Calculated properties

Calculations on VP3O9 (P212121) with hybrid DFT (HSE06) yield a theoretical band gap of 3.4 eV.

With hybrid DFT (HSE06), we obtain for the (001) face of As4 Fe1 (C2/m, #12) (film thickness 18.6 Å) a theoretical band gap of 0.0 eV.

Calculations on H2 I1 Tb1 (R-3m, #166) with hybrid DFT (HSE06) (remark: 4f levels left out) yield a theoretical band gap of 2.3 eV.

Calculations on Si1 Ti3 (I-42m, #121) with DFT (r2SCAN) yield a theoretical band gap of 0.0 eV.

Calculations on Bi1 I6 In1 Rb2 (R-3, #148) with revM06 yield a theoretical band gap of 2.9 eV.

Calculations on In4AsP3 (Amm2) with G0W0 with spin-orbit coupling yield a theoretical band gap of 1.1 eV.

With hybrid DFT (HSE06), we obtain for Al1 Ge1 Te1 (R-3m, #166) a theoretical band gap of 1.4 eV.

With hybrid DFT (HSE06), we obtain for Cl6 Na1 Rb3 Tl2 (C2/m, #12) a theoretical band gap of 4.7 eV.

With DFT (r2SCAN), we obtain for C1 N1 Sb1 Zr3 (P-3m1, #164) a theoretical band gap of 0.0 eV.

With hybrid DFT (HSE06), we obtain for Te1 Zn1 (F-43m, #216) a theoretical band gap of 2.2 eV. In experiments on it, the band gap is 2.2 eV (sphalerite).

With hybrid DFT (HSE06), we obtain for Ge1 O2 Sr2 Te2 (C2/m, #12) (under an applied pressure of 3 GPa) a theoretical band gap of 1.4 eV.

With hybrid DFT (HSE06), we obtain for α-SnS (Pnma, #62) (-1% (100) biaxial strain) a theoretical band gap of 1.2 eV. In the lab, unstrained SnS (orthorhombic, Pnma) shows a band gap of 1.09 eV (300 K, direct).

Calculations on Ba2 C1 Ge2 Ru2 (C2/m, #12) with DFT (r2SCAN) yield a theoretical band gap of 0.0 eV.

With DFT (LDA), we obtain for Nb1 Ni2 Si1 (Fm-3m, #225) a theoretical band gap of 0.0 eV.

Calculations on Al3 Cu1 Ni1 Pd1 Y3 (P-6, #174) with DFT (r2SCAN) yield a theoretical band gap of 0.0 eV.

Calculations on Ge2 S3 Sc6 Se1 (C2/m, #12) with hybrid DFT (HSE06) yield a theoretical band gap of 0.0 eV.

With hybrid DFT (HSE06), we obtain for a chemically disordered alloy of In0.35Sc0.65TaO4 (P2/c, #13) a theoretical band gap of 5.6 eV.

Calculations on K2TaNbO6 (Imm2) (-1% biaxial strain in the (010) plane) with N12 (remark: doubtful: the cell's symmetry or starting geometry may have kept it from a lower structure) yield a theoretical band gap of 1.8 eV. Experimentally, unstrained KTa0.5Nb0.5O3 (alloy) has a band gap of 3.6 eV.

With DFT (r2SCAN), we obtain for Mg1 Se2 Te2 Zn3 (P3m1, #156) a theoretical band gap of 1.3 eV.

Calculations on Cd1 Mg1 N1 Sc1 (P2/m, #10) (superlattice period 1 + 1) with hybrid DFT (HSE06) yield a theoretical band gap of 0.0 eV.

With DFT (r2SCAN), we obtain for Mg1 Pd5 (Cmmm, #65) (+2.4% (001) biaxial strain) a theoretical band gap of 0.0 eV.

Calculations on wurtzite BP (-3% (0001) biaxial strain) with hybrid DFT (HSE06) yield a theoretical band gap of 1.3 eV. Experimentally, unstrained BP (zinc blende, F-43m) has a band gap of 2.0 eV.

With hybrid DFT (HSE06), we obtain for MnTl2SiPo4 (I-42m) a theoretical band gap of 0.5 eV.

Calculations on Cr1 O4 P1 (Pnma, #62) with hybrid DFT (HSE06) yield a theoretical band gap of 4.4 eV.